DFT results

According to r2SCAN, CaIrB (100) in C2/m, #12 (7.0 Å thick) has a density of states within about 0.2 eV of the Fermi level of 0.615 states/eV per atom.

At the HSE06 + spin-orbit coupling level, the junction between GaAs and Si₀.₀₃₁₂₅Ge₀.₈₄₃₇₅Sn₀.₁₂₅ grown on Ge(110) shows a hole barrier from the first layer into the second of -0.831 eV, a calculated first layer's gap of 1.306 eV and a calculated second layer's gap of 0.308 eV.

According to PBEsol, B19 MoRh (shear strain of +4.5% between the [100] and [001] directions) has a lowest optical phonon at the zone centre (negative if imaginary) of 110.3 cm⁻¹.

At the r2SCAN level, the 119Sn Mössbauer resonance in Pd₈SnTe₂ in Cm, #8 shows an isomer shift against CaSnO3 or SnO2 (Sn) of 1.61 mm/s, a quadrupole splitting (Sn) of -0.80 mm/s, a field gradient Vzz (Sn) of 8.60 ×10²¹ V/m² and a field gradient's asymmetry (Sn) of 0.89.

At the r2SCAN+rVV10 level, Cs₂PbICl₃ in I4mm, #107 shows an electron density of states mass of 0.86 m_e, an effective density of conduction states at 300 K of 2e+19 per cm³, a distance to the next conduction band of 0.00 eV, a hole mass of 0.46 m_e, a hole density of states mass of 1.2 m_e and an effective density of valence states at 300 K of 3.4e+19 per cm³.

At the r2SCAN level, BiIn₂SbO₈ in Cmmm, #65 shows a rms displacement at 298 K (Sb, a) of 0.054 Å, a rms displacement at 298 K (Sb, b) of 0.065 Å, a rms displacement at 298 K (Sb, c) of 0.050 Å, a rms displacement at 298 K (O, a) of 0.085 Å, a rms displacement at 298 K (O, b) of 0.098 Å and a rms displacement at 298 K (O, c) of 0.068 Å.

At the r2SCAN level, SnZn4Te2Se3 in Cm shows a static dielectric constant of 12.

At the r2SCAN level, V₂Ru₅As in Pbam, #55 shows a mean Bader basin volume (V) of 9.0 Å³, a mean Bader basin volume (Ru) of 15.2 Å³ and a mean Bader basin volume (As) of 13.4 Å³.

At the an optimally tuned hybrid (PBE-based, with a spin-orbit correction) level, Zn₅SeS₄ in I-4m2, #119 shows a calculated excess of the least direct gap over the band gap, by the optimally tuned hybrid of 0.00 eV.

According to r2SCAN+rVV10 with HSE06 band edges, a S vacancy in MgGa₂Se₂S₂ in R-3m, #166 (remark: further charges may be stable) has an emission width at 300 K (electron capture at charge +1) of 0.53 eV.

At the r2SCAN level, NaBeGaCl₄ in P2₁/m, #11 shows a hole density of states mass of 2.0 m_e, an effective density of valence states at 300 K of 7.1e+19 per cm³ and a distance to the next valence band of 0.00 eV.

According to r2SCAN+U, Cu₃Co(OH)₆Cl₂ in P2₁, #4 has a formation energy of -1.0 eV per atom.